Computed values

Crystal	Symmetry	Method	Result
YInS2	R-3m	HSE03	cell volume (hexagonal axes, Z = 3) 308.9 Å³
nickel chromium vanadium oxide NiCrVO₆	Cm	r2SCAN+U	cell volume 222.7 Å³; number of formula units Z 2
strontium pyrotantalate	Cmcm	r2SCAN meta-GGA	cell volume 616.4 Å³; number of atoms in the cell 44
h-tungsten trioxide	P6/mmm	revPBE	cell volume (12 atoms) 186.4 Å³
Hg₂SSnTe₂	P3m1	SG4	cell volume (6 atoms) 187.6 Å³; volume per atom 31.26 Å³
VNbO4	I-4m2	DFT (PBEsol)	cell volume 143.4 Å³; number of atoms in the cell 12
Y2FeCoGe4	C2	DFT (PBEsol)	cell volume 830.2 Å³; number of atoms in the cell 48
Ru₂Ga₃ intermetallic	I4/mmm	HSE06 hybrid DFT	cell volume 137.4 Å³; number of formula units Z 2
CdAl2SiN4	Pnma	r2SCAN+rVV10	cell volume (32 atoms) 361.6 Å³
HfTiMo intermetallic	Imma	r2SCAN meta-GGA	cell volume (12 atoms) 217.3 Å³
MgSnO2	P21/m	DFT (PBEsol)	cell volume (8 atoms) 127.2 Å³
SnHg4SeTe4	I4/mmm	DFT (PBEsol)	cell volume 538.4 Å³; number of atoms in the cell 20
C₄SiTi₃	P-43m	DFT (PBEsol)	cell volume (Z = 1) 98.04 Å³; volume per atom 12.26 Å³
Cs2TlInTe4	I-42m	r2SCAN+rVV10	cell volume (16 atoms) 626.6 Å³; volume per atom 39.16 Å³
Fe₄Ni₇Pd intermetallic	P-1	r2SCAN meta-GGA	cell volume 137.2 Å³; number of formula units Z 1
Bi₂Cl₂O₄Th	I4/mmm	r2SCAN meta-GGA	cell volume (Z = 2) 317.2 Å³
CdZnO2	P3m1	r2SCAN meta-GGA	cell volume 55.65 Å³; number of formula units Z 1
indium phosphate	I4₁/amd	DFT (PBEsol)	cell volume (24 atoms) 265.7 Å³
NaIO2Cl2	Cmcm	SevenNet-0 (machine-learned potential)	cell volume 562.9 Å³; number of atoms in the cell 24
Hf₂NiCu intermetallic	Amm2	DFT (PBEsol)	cell volume (8 atoms) 128.7 Å³
Cl₈GaP	P-4m2	r2SCAN+D4	cell volume 265.8 Å³; number of atoms in the cell 10
GeP₄SiZn₂	I-4	r2SCAN+D3(BJ)-ATM	cell volume 306.9 Å³; number of formula units Z 2
lead pyrophosphate	P-1	HSE06 hybrid DFT	cell volume (Z = 4) 643.3 Å³
alpha-tantalum oxyphosphate	-	r2SCAN+rVV10	cell volume (Z = 2) 162.7 Å³
TiIr₂Al intermetallic	I4/mmm	PET-OMat-S (machine-learned potential)	cell volume (8 atoms) 116.0 Å³
K3NpF6	P21/c	r2SCAN+U	cell volume 392.8 Å³; number of formula units Z 2
SnGe2SiO8	P-1	r2SCAN meta-GGA	cell volume 114.7 Å³; number of formula units Z 1; volume per atom 9.555 Å³
Ag₂GeS₂Te	Cmc2₁	HSE06 hybrid DFT	cell volume 612.9 Å³; number of formula units Z 4; volume per atom 25.54 Å³
manganese indium tin sulfide MnInSn₂S₅	P2₁	r2SCAN+rVV10	cell volume 432.9 Å³; number of formula units Z 2
Zr₂CoGa intermetallic	P2₁/m	r2SCAN meta-GGA	cell volume 143.5 Å³; number of atoms in the cell 8
As₄Cd₂SiSn	I-4	vdW-DF-C09	cell volume 421.8 Å³; number of atoms in the cell 16
hafnium zirconium niobium nitride HfZr₂NbN₄	Pmm2	r2SCAN meta-GGA	cell volume (8 atoms) 92.59 Å³; volume per atom 11.57 Å³